compound; symmetry; system; expt.; theory; remark; result
tetragonal Ag₂CdO₄; I4₁/a; -; -; r2SCAN; -; "vib. entropy (50 K) 13.3 J/(mol K); vib. entropy (100 K) 45.5 J/(mol K); vib. entropy (200 K) 107.1 J/(mol K); vib. entropy (298 K) 158.2 J/(mol K); vib. entropy (600 K) 265.3 J/(mol K); vib. entropy (1000 K) 351.4 J/(mol K)"
orthorhombic Zr₂Nb₂CoIrSi₄; C222; -; -; PBEsol+DMFT; -; Sommerfeld parameter γ 35.82 mJ/(mol K²)
tetragonal ScMg₄Hf; P4/mmm; -; -; r2SCAN; -; "E_hull 50 meV atom⁻¹; E_coh 2.85 eV atom⁻¹; Fermi-level density of states 0.55 per eV per atom; Sommerfeld constant without mass enhancement 7.80 mJ/(mol K²); density ρ 3.98 g/cm^3; formation energy per atom including spin-orbit coupling 0.027 eV atom⁻¹"
La2CoRu2Ni; C2/m; -; -; PBEsol+DMFT; -; Sommerfeld parameter γ 51.282 mJ/(mol K²)
CoCuSn2; I-4m2; -; -; PBEsol+DMFT; -; Sommerfeld parameter γ 13.932 mJ/(mol K²)
cubic MgScIrPt; F-43m; -; -; PBEsol; -; "lowest ω_opt(Γ) (< 0 if imaginary) 123.1 1/cm; average linear CTE at 300 K 10.26 10⁻⁶/K; mode-averaged Grüneisen parameter at T = 300 K 1.991; heat capacity at 300 K under constant pressure 94.76 J/(mol K); entropy at 298.15 K 130.24 J/(mol K)"
monoclinic V₄Ga₃Al₂; C2/m; -; -; r2SCAN; -; "E_coh 4.07 eV atom⁻¹; Fermi-level density of states 0.29 per eV per atom; Sommerfeld constant without mass enhancement 6.21 mJ/(mol K²); density ρ 5.95 g/cm^3"
VCo2Sn; Fm-3m; -; -; PBEsol+DMFT; -; Sommerfeld parameter γ 49.60 mJ/(mol K²)
monoclinic NpPu₂F₈; C2/m; -; -; r²SCAN+U; -; "E_hull 45 meV atom⁻¹; Fermi-level density of states 0.84 per eV per atom; Sommerfeld constant without mass enhancement 21.8 mJ/(mol K²); density ρ 9.54 g/cm^3; Fermi-level DOS including spin-orbit effects 0.86 per eV per atom"
hexagonal vanadium disilicide (VSi2); -; -; Sommerfeld coefficient = 6.06 mJ/(mol K²) (low-temperature specific heat); PBEsol+DMFT; -; Sommerfeld parameter γ 6.924 mJ/(mol K²)
tetragonal MnCo₅As; P4/mmm; -; -; PBEsol+DMFT; -; Sommerfeld parameter γ 50.015 mJ/(mol K²)
tetragonal Ir₃NiSi₂; I-42d; -; -; PBEsol+DMFT; -; Sommerfeld parameter γ 7.962 mJ/(mol K²)
amorphous Ge34Ga20Te30Se16; -; -; -; r²SCAN+rVV10; a learned potential made the glass; "lattice vibrational entropy at 300 K 4.94 k_B per atom; zero point energy EZP 25.0 meV atom⁻¹"
monoclinic KCuPuTeS₂; P2₁/m; -; -; r²SCAN+rVV10; -; "E_hull 23 meV atom⁻¹; E_coh 4.23 eV atom⁻¹; Fermi-level density of states 0.40 per eV per atom; Sommerfeld constant without mass enhancement 5.70 mJ/(mol K²); density ρ 5.66 g/cm^3; formation energy per atom including spin-orbit coupling -1.334 eV atom⁻¹"
tetragonal Ag₈Mg₁₆Al₇SbTe₃₂; I-42m; -; -; a learned potential, harmonic, on a structure that the potential relaxed and DFT didn't; -; "upper-to-lower edge frequency ratio of the lowest phonon band gap (machine-learning potential, 1 if no gap) 1.6; zero-point vibrational energy (ZPVE) from a machine-learning interatomic potential 28.1 meV atom⁻¹; MLIP vibrational entropy S_vib at 298 K 2579 J/(mol K)"
tetragonal CrCo₈; I4/mmm; +2.4% uniaxial strain along [100]; -; PBEsol+DMFT; -; Sommerfeld parameter γ 73.692 mJ/(mol K²)
monoclinic Li₂AgNpS₄; P2/m; -; -; r2SCAN; -; "E_hull 64 meV atom⁻¹; E_coh 4.03 eV atom⁻¹; Fermi-level density of states 0.23 per eV per atom; Sommerfeld constant without mass enhancement 4.40 mJ/(mol K²); density ρ 5.28 g/cm^3; formation energy per atom including spin-orbit coupling -1.254 eV atom⁻¹"
tetragonal Ir₂Zn₂Ga; P4/mbm; -; -; r2SCAN; -; "E_hull 95 meV atom⁻¹; E_coh 4.29 eV atom⁻¹; Fermi-level density of states 0.28 per eV per atom; Sommerfeld constant without mass enhancement 3.30 mJ/(mol K²); density ρ 12.71 g/cm^3; formation energy per atom including spin-orbit coupling -0.260 eV atom⁻¹"
tetragonal TiNb₄C₄; I4/m; -; -; r2SCAN; -; "E_hull 16 meV atom⁻¹; E_coh 7.50 eV atom⁻¹; Fermi-level density of states 0.42 per eV per atom; Sommerfeld constant without mass enhancement 8.91 mJ/(mol K²); density ρ 7.03 g/cm^3"
cubic cobalt mononitride (CoN); F-43m; -1% biaxial strain in the (110) plane; -; PBEsol+DMFT; -; Sommerfeld parameter γ 5.156 mJ/(mol K²)
Ti2TaMoCo12; Fmm2; at 2.5 GPa; -; PBEsol+DMFT; -; Sommerfeld parameter γ 76.98 mJ/(mol K²)
monoclinic Pb₃O(OH)₂I₂; C2/m; -; -; r2SCAN; -; "Cv(50 K) 98 J/(mol K); Cv(100 K) 141 J/(mol K); Cv(200 K) 186 J/(mol K); Cv(298 K) 206 J/(mol K); Cv(600 K) 225 J/(mol K); Cv(1000 K) 232 J/(mol K)"
LaMgZn2; Fm-3m; -; LaMgZn2 (phase not stated): Sommerfeld coefficient = 5.4 mJ/(mol K²) (polycrystal, specific heat); r2SCAN; -; "E_hull 0.0 meV atom⁻¹; E_coh 2.49 eV atom⁻¹; Fermi-level density of states 0.39 per eV per atom; Sommerfeld constant without mass enhancement 3.64 mJ/(mol K²); density ρ 5.54 g/cm^3"
rhombohedral Ca₇NiIr₂O₁₂; R32; -; -; r²SCAN+U; -; "Cv(50 K) 64 J/(mol K); Cv(100 K) 202 J/(mol K); Cv(200 K) 374 J/(mol K); Cv(298 K) 451 J/(mol K); Cv(600 K) 519 J/(mol K); Cv(1000 K) 539 J/(mol K)"